{"formula": "PaPt5", "sg": "No. 216", "case": "(111) slab, outermost layer 3 Pt, subsurface Pt and, on the other side, outermost layer Pa, subsurface Pt", "xc": "r2SCAN", "mean surface energy [J/m²]": 1.84, "mean tensile surface stress averaged over directions [N/m]": 1.9}
{"formula": "Ca2Co2Ir3B4", "sg": "No. 69", "xc": "r2SCAN", "shear modulus [GPa]": 109, "Young's modulus [GPa]": 273, "Poisson ratio": 0.26, "density [g/cm³]": 9.65, "hydrostatic bulk modulus [GPa]": 186, "universal anisotropy index": 0.10}
{"formula": "SrZn2F6", "sg": "P-31m", "xc": "HSE06", "theoretical least direct gap [eV]": 7.36, "theoretical band gap with spin-orbit coupling [eV]": 7.12}
{"formula": "Sc3Fe4Si4", "sg": "Immm", "xc": "r2SCAN", "density [g/cm³]": 4.77}
{"formula": "Nb0.7Zr0.3O2.01N0.22/GaN heterojunction", "xc": "dielectric-dependent PBE0", "remark": "a learned potential made the glass", "theoretical insulator gap [eV]": 4.305}
{"formula": "FrRb2As", "sg": "No. 63", "xc": "r2SCAN", "volume [Å³/atom]": 40.9}
{"formula": "Gd2Sc2Si2C", "sg": "No. 139", "xc": "r2SCAN", "resistivity times mean free path along worst axis [×10⁻¹⁶ Ω m²]": 187}
{"formula": "I4/mcm Fe2B(001) on I-42m Zr3GeO8(001)", "xc": "r²SCAN+rVV10 with HSE06 band edges", "remark": "this method failed a lab check: a barrier's change between two metals on one substrate", "electron barrier [eV]": 1.95, "hole barrier [eV]": 3.76}
{"formula": "GaB2Sb3", "sg": "No. 156", "xc": "r2SCAN", "lowest optical phonon at the zone centre (negative if imaginary) [cm⁻¹]": 54.03, "mean lattice thermal conductivity at 300 K [W/(m K)]": 43.93, "lattice thermal conductivity across the c axis at 300 K [W/(m K)]": 52.48, "lattice thermal conductivity along the c axis at 300 K [W/(m K)]": 26.83, "mean lattice thermal conductivity at 300 K with a single isotope of each element [W/(m K)]": 47.03}
{"formula": "C8H12N6NiO6", "sg": "No. 14", "xc": "HSE06", "theoretical band gap [eV]": 5.22}
{"formula": "spinel MgTi2O4", "case": "+2% isotropic strain within the (110) plane", "xc": "GFN1-xTB (tight binding)", "volume [Å³/atom]": 9.4}
{"formula": "Ta2Mo", "sg": "No. 139", "xc": "r2SCAN", "remark": "metallic, and in good metals electrons carry most of the heat", "bulk over shear modulus": 3.87, "longitudinal sound speed [km/s]": 4.50, "transverse sound speed [km/s]": 1.97, "mean sound speed [km/s]": 2.23, "Debye temperature [K]": 258, "minimum lattice thermal conductivity [W/(m K)]": 0.71}
{"formula": "ZrRhSb", "sg": "No. 216", "case": "+1% isotropic strain within the (110) plane", "xc": "LDA", "theoretical smallest direct gap [eV]": 1.865}
{"formula": "amorphous Ti75Si25 oxide", "xc": "r2SCAN", "remark": "a learned potential made the glass", "static dielectric constant": 18.2}
{"formula": "hexagonal MoC(10-10)/cubic BP(100)", "xc": "r²SCAN+rVV10 with HSE06 band edges", "remark": "this method failed a lab check: a barrier's change between two metals on one substrate", "electron barrier [eV]": 1.42, "hole barrier [eV]": 0.526}
{"formula": "Mn2TiS6", "sg": "No. 12", "xc": "r²SCAN+rVV10", "gap slope with pressure [meV/GPa]": -86.9, "theoretical gap slope with log volume [eV]": 2.62, "theoretical least direct gap slope with log volume [eV]": 2.62, "log moment slope with log volume": 0.25, "hydrostatic bulk modulus [GPa]": 30.2}
{"formula": "BiCuOS", "sg": "P4/nmm", "xc": "HSE06", "electronic permittivity": 9.34, "refractive index": 3.06, "birefringence": 0.190, "reflectance below the gap": 0.257, "electronic polarisability [Å³ per formula unit]": 11.3}
{"formula": "TlBr2", "sg": "Pnna", "case": "electrons", "xc": "HSE06 + spin-orbit coupling", "Seebeck coefficient at 300 K (doping 1e+18 per cm³) [μV/K]": -426, "Seebeck coefficient at 300 K (doping 1e+19 per cm³) [μV/K]": -234, "Seebeck coefficient at 300 K (doping 1e+20 per cm³) [μV/K]": -90, "Seebeck coefficient at 300 K (doping 1e+21 per cm³) [μV/K]": -50}
{"formula": "Ba2ScAlTe5", "sg": "No. 36", "case": "T/K = 600", "xc": "r²SCAN+rVV10", "lattice thermal conductivity (a) [W/(m K)]": 1.3, "lattice thermal conductivity (b) [W/(m K)]": 0.37, "lattice thermal conductivity (c) [W/(m K)]": 0.52}
{"formula": "YTi4N5", "sg": "No. 166", "xc": "r2SCAN", "volume [Å³/atom]": 10.3}
{"formula": "beta-gallia", "case": "S-Si pair (SO–SiGa)", "xc": "r2SCAN", "transition level above valence band (+3/+1) [eV]": 0.27}
{"formula": "Y4RuPt", "sg": "No. 15", "xc": "r2SCAN", "states at the Fermi level per eV per atom of its element (Y 4d)": 1.05, "states at the Fermi level per eV per atom of its element (Ru 4d)": 0.30, "states at the Fermi level per eV per atom of its element (Pt 5d)": 0.16}
{"formula": "La4Ga", "sg": "P-421c", "xc": "r2SCAN", "log moment slope with log volume": 3.60, "hydrostatic bulk modulus [GPa]": 27.4}
{"formula": "CaScIrO6", "sg": "No. 163", "case": "(10-10) slab, outermost layer Sc (out of ScIrO2), subsurface 2 O, IrO2 (out of ScIrO2) and 2 O", "xc": "r2SCAN", "tensile surface stress averaged over directions [N/m]": 0.0}